GW (G0W0@r2SCAN) run on Fe2Cu2Sr3O5Se2 [I4/mmm] finished: quasiparticle weight at valence top = 0.73, quasiparticle weight at conduction bottom = 0.62
GW (G0W0@r2SCAN) run on niobium iron antimonide half-Heusler finished: quasiparticle weight at valence top = 0.70, quasiparticle weight at conduction bottom = 0.75
GW (G0W0@r2SCAN) run on cupric thiocyanate (Cu(SCN)2) [P-1] finished: quasiparticle weight at valence top = 0.70, quasiparticle weight at conduction bottom = 0.67
GW (G0W0@r2SCAN) run on La2B8O15 [P2/c] finished: quasiparticle weight at valence top = 0.80, quasiparticle weight at conduction bottom = 0.84
GW (G0W0@r2SCAN) run on InMgAgSe3 [Cm] finished: quasiparticle weight at valence top = 0.76, quasiparticle weight at conduction bottom = 0.80
GW (G0W0@r2SCAN) run on AgNb3O8 [Ibam] finished: quasiparticle weight at valence top = 0.74, quasiparticle weight at conduction bottom = 0.78
GW (G0W0@r2SCAN) run on Ag2BaGeSe4 [I222] finished: quasiparticle weight at valence top = 0.77, quasiparticle weight at conduction bottom = 0.79